First-principles data

Compound  Space group  Case  Functional  Remark  Result
In₄Ir₂Y₅(010) surface  Pbam, No. 55  top layer half a plane of Y, then In  r2SCAN  -  work function φ 3.4 eV
Zn₄B₆O₁₃  I4̄3m, No. 217  -  r2SCAN  -  Zn RMS displacement per axis at 0 K 0.040 Å; B RMS displacement per axis at 0 K 0.048 Å; O RMS displacement per axis at 0 K 0.049 Å
NbTaAl₂S₈  Immm, No. 71  -  r2SCAN  -  mean atomic volume 20 A^3/atom
tetragonal LaOF  P4/nmm, No. 129  V_La⁰, La-rich conditions  r2SCAN  -  formation energy E_f 13.0 eV
Fe₅K₂Se₅  I4/m, No. 87  -  PBEsol+DMFT at 600 K with a fixed double counting, paramagnetic  -  computed paramagnetic-phase band gap from dynamical mean-field theory 0.0 eV; largest equal-time local moment along one axis in DMFT 2.95 μ_B; largest screened local moment along one axis from paramagnetic DMFT 2.80 μ_B
NaAlP2O7  P21/c  -  r2SCAN  -  heat of formation -2.7 eV atom⁻¹
AlInAu₂Th(001) surface  Pnma, No. 62  -  RPBE  relaxed again to an a axis 6% shorter than its try's  RPBE ΔE_ads(*N) -1.59 eV
AlBiBaO₄  P2₁/m, No. 11  -  r2SCAN  -  aluminum 3p occupation number per atom 0.7; DOS-weighted average of E − E_VBM over occupied Al 3p states -3.01 eV; oxygen 2p occupation number per atom 5.2; DOS-weighted average of E − E_VBM over occupied O 2p states -1.92 eV
Fe₂P₂O₇  C2/m, No. 12  -  PBEsol  -  lowest ω_opt(Γ) (< 0 if imaginary) 54.39 1/cm
C8H12F6N4O6S2Zn  P-1  -  r2SCAN+rVV10 shifted to the HSE06 gap  -  static index of refraction (electronic only) 1.55; electronic part of the relative permittivity (εel) 2.41; refractive index at 589 nm 1.57; static electronic birefringence 0.107; 589 nm birefringence 0.114; Abbe number 61
Ag₂K₃Cl₇  I4/mmm, No. 139  -  r2SCAN+rVV10  -  ⟨V_Bader⟩(K) 22.4 Å³; ⟨V_Bader⟩(Ag) 15.2 Å³; ⟨V_Bader⟩(Cl) 30.9 Å³
Mn₅NiRh₄  P3m1, No. 156  -  r2SCAN  -  D(E) averaged from about 0.2 eV below to about 0.2 eV above EF 0.899 states/eV per atom; spin polarization near EF 1.69 %; max. atomic spin moment ms 3.958 μ_B
Cu₂TlAsBr₆  R3̄, No. 148  -  r2SCAN + spin-orbit coupling  -  r²SCAN bandgap including SOC 1.57 eV
Al₂AuY  Cmcm, No. 63  -  SevenNet-l3i5 (machine-learned potential)  -  lowest ω_opt(Γ) (< 0 if imaginary) 61.79 1/cm
AgIrY₃  Fmmm, No. 69  -  r2SCAN  -  electric field gradient Vzz at Ag 3.99 ×10²¹ V/m²; asymmetry parameter η of the Ag EFG tensor 0.48
6H-ZnS  P6₃mc, No. 186  conduction electrons  r2SCAN + spin-orbit coupling  -  Seebeck coefficient (1e+18 cm⁻³ doping, 600 K) -377 uV/K; Seebeck coefficient (1e+19 cm⁻³ doping, 600 K) -192 uV/K; Seebeck coefficient (1e+20 cm⁻³ doping, 600 K) -58 uV/K
Mo₂Ta₂CN₃  Pm, No. 6  -  PBEsol  -  computed VBM–CBM gap 0.0 eV
SrBSe3  P21/c  -  r2SCAN+rVV10  -  energy separation ΔE to the next valence band 0.00 eV
V₂MgCuO₇  P2/c, No. 13  -  r2SCAN+U  -  heat of formation -2.2 eV atom⁻¹
Zn₈Ca₃Sr  R3m, No. 160  -  r2SCAN  -  average interband ε₂ between 800 and 2500 nm 37
Zr₃Al₃C₅(0001) [P6₃/mmc] deposited on AgAlS₂(101) [I4̄2d]  -  -  r2SCAN+rVV10  -  closest atomic contact across the interface 2.29 Å; dipole potential step across the interface -1.15 eV
HfScCuSe₄  Imma, No. 74  Sc_Cu, under the most favorable growth conditions for the defect  r2SCAN with HSE06 band edges  further charges may be stable  defect formation energy at the valence band maximum (q = +2) -0.04 eV; defect formation energy at the valence band maximum (q = +1) 0.52 eV; defect formation energy at the valence band maximum (q = 0) 1.10 eV
Co₃Mn₄SiO₁₆H₃(1̄11) surface  P1, No. 1  -  r2SCAN+rVV10  may be polar  surface energy per unit area 1.4 J m⁻²
Rh₂Ra₃H₁₂  P3̄m1, No. 164  -  r2SCAN  -  computed direct gap Eg,dir with spin-orbit coupling included 3.23 eV